Rb2RuAs2 (Fd-3m) by DFT-r2SCAN → volume 31.1 Å³ per atom
Ba4 Br2 Ge1 Se1 (P2/m, #10) by r²SCAN+rVV10 → reflectance (450 nm) 18 %, reflectance (550 nm) 22 %, reflectance (633 nm) 20 %, reflectance (650 nm) 20 %
rhombohedral NaAsF6 (R-3, #148) by DFT-r2SCAN → highest phonon frequency 745 cm-1, highest longitudinal phonon frequency at gamma 745 cm-1, mean phonon frequency 328 cm-1, Debye temperature of the mean phonon frequency 629 K, widest phonon gap 154 cm-1, zero point energy 61.0 meV/atom
In2 P4 Sn1 Zn1 (I-4, #82), temperature: 600, carriers: electrons, doping: 19 by phonons at Γ and the response to a field (r²SCAN+rVV10) → static permittivity, as AMSET was given it 12.6, polar phonon's effective energy 41 meV